Simulation summary

Compound; Symmetry; Case; Functional; Remark; Result; expt.
intermetallic Hf6CoAl2; P-62m; -; DFT-r2SCAN; -; "Hf 5d contribution to N(EF) in states per eV per Hf atom 1.11; Co 3d contribution to N(EF) in states per eV per Co atom 0.70; Al 3p contribution to N(EF) in states per eV per Al atom 0.30"; -
Ba2Bi2O5 (barium bismuth oxide); Ima2; keeping the Ba2In2O5 lattice; DFT-PBEsol; -; "average nearest-neighbour interatomic distance 2.245 angstrom; Bi-site bond distance averaged over the first neighbor shell 2.217 angstrom"; -
Ni4Mo3WO16 (nickel molybdenum tungsten oxide); C2; -; BEEF-vdW; -; E_form -1.6 eV per atom; -
BaSrPd2As4; Amm2; -; DFT-r2SCAN; -; "Ba 5p orbital occupancy per atom 6.0; occupied Ba 5p band center relative to the Fermi level -13.35 eV; Pd 4d orbital occupancy per atom 9.2; occupied Pd 4d band center relative to the Fermi level -3.47 eV; As 4s orbital occupancy per atom 1.8; occupied As 4s band center relative to the Fermi level -10.91 eV"; -
TiN(001) on LiF(110) (rock salt structure); -; -; r2SCAN+rVV10 with HSE06 band edges; -; n-type Schottky barrier height 4.66 eV; -
CdZn4S5 (cadmium zinc sulfide); P3m1; substitutional N impurity at the S site (N_S), 1b site (1/3, 2/3, 0.39), under the growth conditions most favorable for the defect; r2SCAN with HSE06 band edges; -; "ΔEf(q = 0) with the Fermi energy at the VBM 2.91 eV; ΔEf(q = -1) with the Fermi energy at the VBM 3.14 eV"; -
BeTe; P4/nmm; -; r2SCAN+D3(BJ); -; "mass density 4.792 g/cm3; average nearest-neighbour interatomic distance 2.476 angstrom; lattice parameter a 3.901 angstrom; cell length c 6.222 angstrom; ⟨dNN⟩ (Te site, 4-fold coordination) 2.476 angstrom"; BeTe (zincblende, F-43m): density 5.1 g/cm³
USb2O6; C2/m; (101) surface, outermost layer O (out of SbO2), subsurface O, SbO (out of SbO2) and U, from the bulk band edges; DFT-HSE06; -; surface electron affinity χ 3.9 eV; -
β-trisilicon tetranitride; P6_3/m; substitutional Ge impurity at the Si site neighboring a substitutional Mg impurity at the Si site (Ge_Si–Mg_Si); PBE0; -; "E_bind (Ge_Si× + Mg_Si× → (Ge_Si–Mg_Si)×, > 0 is attractive) 0.12 eV; E_bind (Ge_Si× + Mg_Si′ → (Ge_Si–Mg_Si)′, > 0 is attractive) 0.00 eV"; -
intermetallic CoGa2Al6; P-62m; -; DFT-r2SCAN; -; "Bader volume averaged over Co sites 29.7 Å^3; Bader volume averaged over Ga sites 25.5 Å^3; Bader volume averaged over Al sites 10.0 Å^3"; -
Sr4Ce3NpN8 (strontium cerium neptunium nitride); R-3m; -; DFT-r2SCAN; -; volume magnetization μ0M 0.13 T; -
AsSe5F; P1; -; BEEF-vdW; doubtful: it relaxed to a cell whose proportions differ from the given one's by over 8%; E_form -0.4 eV per atom; -
rock-salt lead(II) telluride; Fm-3m; -; vdW-DF3-opt2; -; "C33 120 GPa; C44 14.0 GPa; C66 14.0 GPa"; C44 13.43 GPa (single crystal, 303.2 K)
intermetallic RuPt5; C2/m; -; DFT (LDA); -; DOS near EF (about ±0.2 eV) 1.389 states/eV per atom; -
tetradymite-type Sb2Te2Se; R-3m; V on Sb's site, in the growth that favours it most; r2SCAN+rVV10 with HSE06 band edges; -; defect formation energy with EF halfway between the VBM and CBM 0.53 eV; -
intermetallic Cu5Au6In; P2/m; -; DFT-HSE06; -; calculated Eg 0.0 eV; -